Q: What does r²SCAN give for the Na-Pt compound Na₄Pt₃ (P6/mmm)?
A: The density of states at the Fermi level is 0.28 per eV per atom.

Task: estimate the PBEsol+SOC result for ruthenium silicide (Ru₁₁Si₅) (Pm-3m).
Answer: density of states within about 0.4 eV of the Fermi energy 0.887 states/eV per atom, largest on-site spin moment 0.695 μ_B and maximum on-site orbital magnetic moment (absolute value) 0.033 μ_B

Task: estimate the HSE06 result for sodium titanium chloride (Na₅TiCl₈) (Cmmm).
Answer: largest magnitude of the magnetisation integrated over one Ti-centred atomic sphere 0.83 μ_B

Q: What does r²SCAN give for the Ti-Mo-Fe compound TiMo₃Fe₈ (P3m1)?
A: The shear elastic modulus is 104 GPa, the elastic modulus (E) is 262 GPa, the Poisson's ratio is 0.26, the D_calc is 8.26 g/cm3, the incompressibility K is 182 GPa and the universal anisotropy index A^U is 0.05.

Task: estimate the SOGGA result for In7GaN5As3 (P3m1).
Answer: mean atomic volume 18.8 Å³ per atom

Task: estimate the r²SCAN result for the Hf-Ru-Cu compound Hf₄RuCu (P4/mmm).
Answer: L* value 76, redness (a*) 2, yellowness (b*) -1 and CIELAB chroma C* 2

Task: estimate the r²SCAN result for the Sc-Hf-Fe compound Sc₂HfFe (Cmcm).
Answer: worst-axis resistivity scaling figure of merit ρ0 × λ 39.1 ×10⁻¹⁶ Ω m²

Q: What does r²SCAN+U give for CoMgGe₂O₆ (P-1) (at T = 600 K)?
A: The phonon frequency below which 50% of the heat is carried is 72 cm-1 and the phonon frequency below which 90% of the heat is carried is 194 cm-1.

Q: What does r²SCAN with HSE06 band edges give for the V(O) defect in strontianite (SrCO₃) (Pnma) (8d (0.09, 0.03, 0.82), at the defect's most favourable chemical potentials)?
A: The ΔEf(q = +2) with the Fermi energy at the VBM is -2.29 eV, the ΔEf(q = +1) with the Fermi energy at the VBM is -0.80 eV, the ΔEf(q = 0) with the Fermi energy at the VBM is 1.67 eV, the ΔEf(q = -1) with the Fermi energy at the VBM is 7.28 eV and the ΔEf(q = -2) with the Fermi energy at the VBM is 13.09 eV.

Task: estimate the HSE06 result for potassium lithium neptunium sulfide (K₂LiNp₂S₆) (C2/m).
Answer: calculated bandgap 0.97 eV

Task: estimate the r²SCAN result for zirconium tantalum nitride (ZrTa₂N) (P4/nmm).
Answer: density of states at the Fermi energy including spin-orbit interaction 0.61 per eV per atom and cohesive energy per atom with spin-orbit coupling (SOC) 7.30 eV/atom

Q: What does PBEsol+SOC give for BiHf₄AsP₂ (P-6m2)?
A: The a-axis resistivity at 300 K is 35 μΩ-cm and the ρc(300 K) is 76 μΩ-cm.

Q: What does r²SCAN give for Hf₃SiO₈ (P-43m)?
A: The bulk modulus is 253 GPa.

Task: estimate the r²SCAN result for H₄PbNCl₃ (R3) (pressurized to 4 GPa).
Answer: lowest optical-branch frequency at the BZ center (negative for an imaginary mode) 62.31 cm-1, mean electronic dielectric constant ε∞ 3.547, isotropically averaged refractive index n(λ → ∞) 1.883 and signed birefringence (nε − nω) 0.093

Q: What does HSE06+SOC give for barium indium oxide (Ba₂In₂O₅) (P4/mmm)?
A: The 900 K conductivity-to-relaxation-time ratio (undoped) is 0.00097 ×10¹⁸ per Ω m s.

Task: estimate the PBEsol, at the ground state's structure result for Gd₃NCl₆ (P-1).
Answer: estimated energy of the trivalent cerium 5d state below the bottom of the conduction band 0.70 eV